{"formula": "cubic Laves phase Al₂Sr", "xc": "PBE", "unit cell volume (Z = 8) [Å³]": 568.8, "volume per atom [Å³]": 23.70}
{"formula": "BaTiSi3O9", "sg": "P-6c2", "xc": "PBE+D3", "unit cell volume [Å³]": 378.3, "number of formula units Z": 2}
{"formula": "C₂Hf₂SiZr₂", "sg": "Cmcm", "xc": "PET-MAD-S 1.6 (machine-learned potential)", "unit cell volume [Å³]": 439.9, "number of formula units Z": 4}
{"formula": "GeO₄Zr", "sg": "F4̄3m", "xc": "r2SCAN", "unit cell volume (Z = 4) [Å³]": 613.9, "volume per atom [Å³]": 25.58}
{"formula": "Au₃La₂O₆Y", "sg": "C2/m", "xc": "SevenNet-l3i5 (machine-learned potential)", "unit cell volume [Å³]": 452.5, "number of formula units Z": 2}
{"formula": "Ca₂MnO₁₀PtSi₂", "sg": "P2/c", "xc": "r2SCAN", "unit cell volume (32 atoms) [Å³]": 360.0}
{"formula": "B20 PtAl", "sg": "P213", "xc": "r2SCAN", "unit cell volume (Z = 4) [Å³]": 116.2, "volume per atom [Å³]": 14.52}
{"formula": "B₁₂Be₃Mg₅", "sg": "P2/m", "xc": "PBE", "unit cell volume (Z = 1) [Å³]": 182.6}
{"formula": "Al₃Rh₂Sc", "sg": "P4/mmm", "xc": "r2SCAN", "unit cell volume [Å³]": 90.66, "number of atoms in the cell": 6}
{"formula": "N₅Sc₄Y", "sg": "Immm", "xc": "PBEsol", "unit cell volume (20 atoms) [Å³]": 236.0, "volume per atom [Å³]": 11.80}
{"formula": "c-Si", "xc": "revTPSS", "unit cell volume [Å³]": 160.9, "number of atoms in the cell": 8}
{"formula": "wurtzite GaP", "xc": "PBE", "unit cell volume [Å³]": 83.36, "number of atoms in the cell": 4, "volume per atom [Å³]": 20.84}
{"formula": "FeNiPt₆", "sg": "I4/mmm", "xc": "SevenNet-0 (machine-learned potential)", "unit cell volume (Z = 2) [Å³]": 232.1}
{"formula": "LiMgPdCd", "sg": "F-43m", "xc": "r2SCAN", "unit cell volume (16 atoms) [Å³]": 269.7, "volume per atom [Å³]": 16.86}
{"formula": "BiKS₂", "sg": "R3̄m", "xc": "MACE-MPA-0 (machine-learned potential)", "unit cell volume (hexagonal axes) [Å³]": 335.4, "number of formula units Z": 3}
{"formula": "CTa₂Zn₃Zr₃", "sg": "P6₃/mcm", "xc": "PBEsol", "unit cell volume [Å³]": 290.7, "number of formula units Z": 2}